At the r2SCAN+rVV10 level, NpPb$_{2}$Rb$_{3}$Se$_{6}$ [C2/m, monoclinic] shows a Np spin moment magnitude (with SOC) of 2.76 Bohr magnetons and a spin contribution to the total magnetic moment with SOC of 2.47 μB per formula unit.
At the r2SCAN+U level, CoKTeO$_{6}$ [P312, trigonal] shows a Co spin moment magnitude (with SOC) of 1.60 Bohr magnetons and a spin contribution to the total magnetic moment with SOC of 2.00 μB per formula unit.
According to r2SCAN+rVV10, PuSc$_{2}$Tl$_{3}$Te$_{6}$ [C2/m, monoclinic] has a Pu spin moment magnitude (with SOC) of 4.78 Bohr magnetons.
According to r2SCAN meta-GGA, Sn$_{2}$Nb$_{5}$Ti [P$\bar{4}$m2, tetragonal] has a Ti spin moment magnitude (with SOC) of 0.39 Bohr magnetons.
At the r2SCAN+U+rVV10 level, CsTlNiBr6 [P312] shows a Ni spin moment magnitude (with SOC) of 1.64 Bohr magnetons and a spin contribution to the total magnetic moment with SOC of 2.00 μB per formula unit.
According to r2SCAN+U, UCeCl$_{6}$ [P$\bar{6}$, hexagonal] has a Ce spin moment magnitude (with SOC) of 0.98 Bohr magnetons and a U spin moment magnitude (with SOC) of 2.67 Bohr magnetons.
At the r2SCAN meta-GGA level, Pt$_{12}$VY$_{3}$ [P4/mmm, tetragonal] shows a V spin moment magnitude (with SOC) of 1.20 Bohr magnetons and a spin contribution to the total magnetic moment with SOC of 0.51 μB per formula unit.